First-principles data

DFT (r2SCAN) predicts that CdNa2SiO4 (No. 7) has a unit cell volume (16 atoms) of 219.5 Å³ and a volume per atom of 13.72 Å³.
DFT (r2SCAN) predicts that Zn2CuCa (No. 63) has a unit cell volume (16 atoms) of 293.9 Å³ and a volume per atom of 18.37 Å³.